With r²SCAN, we obtain for Th2Ni17-type Be17Ti2 a bulk modulus B_0 of 130 GPa.